Compound & Space group & Functional & Result \\
\hline
NiAu$_{3}$ & I4/mmm & r²SCAN & Fermi-level DOS including spin-orbit effects 0.59 per eV per atom \\
BaCa2Au2 & Cmc21 & r²SCAN & Fermi-level DOS including spin-orbit effects 0.60 per eV per atom \\
Th$_{5}$Ge$_{4}$As & I4/m & r²SCAN & Fermi-level DOS including spin-orbit effects 0.35 per eV per atom \\
Th$_{3}$AlC$_{3}$ & P4/mmm & r²SCAN & Fermi-level DOS including spin-orbit effects 0.35 per eV per atom \\
Y$_{5}$Pd$_{2}$Bi & I4/mcm & r²SCAN & Fermi-level DOS including spin-orbit effects 0.71 per eV per atom \\
Sc$_{3}$TaRh$_{4}$ & P4/mmm & r²SCAN & Fermi-level DOS including spin-orbit effects 0.58 per eV per atom; E$_{coh}$ (SOC) 5.95 eV atom⁻¹ \\
Y$_{4}$Sb$_{2}$AsS & P2/m & r2SCAN+rVV10 & Fermi-level DOS including spin-orbit effects 0.24 per eV per atom \\
ordered Hf$_{0.5}$Ti$_{0.5}$Ir$_{3}$ & P4/mmm & r²SCAN & Fermi-level DOS including spin-orbit effects 0.70 per eV per atom; E$_{coh}$ (SOC) 6.93 eV atom⁻¹ \\
Ba$_{6}$NiPtAu$_{2}$ & R3 & r²SCAN & Fermi-level DOS including spin-orbit effects 0.45 per eV per atom \\
Ti$_{3}$WC$_{4}$ & R-3m & r²SCAN & Fermi-level DOS including spin-orbit effects 0.23 per eV per atom; E$_{coh}$ (SOC) 7.24 eV atom⁻¹ \\
LaInSn$_{6}$ & P4/mmm & r²SCAN & Fermi-level DOS including spin-orbit effects 0.41 per eV per atom \\
Pd8Al2Te & C2/m & r²SCAN & Fermi-level DOS including spin-orbit effects 0.43 per eV per atom \\
CsEuHgSe$_{3}$ & Cmcm & r2SCAN+rVV10 & Fermi-level DOS including spin-orbit effects 0.51 per eV per atom \\
BaPaAs2 & R-3m & r2SCAN+rVV10 & Fermi-level DOS including spin-orbit effects 0.85 per eV per atom \\
HfTi3In2C2 & P3m1 & r²SCAN & Fermi-level DOS including spin-orbit effects 0.27 per eV per atom \\
Sr2CaSbO6 & C2/m & r²SCAN & Fermi-level DOS including spin-orbit effects 0.65 per eV per atom \\
TaVTe4 & P2/m & r2SCAN+rVV10 & Fermi-level DOS including spin-orbit effects 0.09 per eV per atom \\
Ca2ScPt7Ge3 & I-4m2 & r²SCAN & Fermi-level DOS including spin-orbit effects 0.29 per eV per atom \\
MgNi$_{14}$Ir & Amm2 & r²SCAN & Fermi-level DOS including spin-orbit effects 1.12 per eV per atom; E$_{coh}$ (SOC) 4.48 eV atom⁻¹ \\
Ac$_{2}$Al$_{3}$Si & Pmm2 & r²SCAN & Fermi-level DOS including spin-orbit effects 0.39 per eV per atom \\
Hf$_{2}$CTe & P6$_{3}$/mmc & r²SCAN & Fermi-level DOS including spin-orbit effects 0.18 per eV per atom \\
BaIrZn3 & P4/nmm & r²SCAN & Fermi-level DOS including spin-orbit effects 0.48 per eV per atom \\
FeIr$_{3}$ & Pmmn & r²SCAN & Fermi-level DOS including spin-orbit effects 0.73 per eV per atom; E$_{coh}$ (SOC) 6.01 eV atom⁻¹ \\
Pd3AuSn2 & Pmc21 & r²SCAN & Fermi-level DOS including spin-orbit effects 0.31 per eV per atom \\
triclinic IrTe2 & P-1 & r2SCAN+rVV10 & Fermi-level DOS including spin-orbit effects 0.30 per eV per atom \\
RhAuIn4 & P4/mmm & r²SCAN & Fermi-level DOS including spin-orbit effects 0.42 per eV per atom \\
CoPtTe$_{4}$ & C2/m & r2SCAN+rVV10 & Fermi-level DOS including spin-orbit effects 0.26 per eV per atom \\
RbPtUSe$_{3}$ & Cmcm & r2SCAN+rVV10 & Fermi-level DOS including spin-orbit effects 0.46 per eV per atom \\
Pd$_{8}$GaSb$_{2}$ & C2/m & r²SCAN & Fermi-level DOS including spin-orbit effects 0.36 per eV per atom \\
Ta$_{8}$Nb$_{3}$ & C2/m & r²SCAN & Fermi-level DOS including spin-orbit effects 1.27 per eV per atom; E$_{coh}$ (SOC) 7.20 eV atom⁻¹ \\
Ag$_{2}$AuF$_{6}$ & C2/c & r²SCAN & Fermi-level DOS including spin-orbit effects 0.14 per eV per atom \\
WCo$_{2}$Rh & Ama2 & r²SCAN & Fermi-level DOS including spin-orbit effects 0.59 per eV per atom; E$_{coh}$ (SOC) 5.53 eV atom⁻¹ \\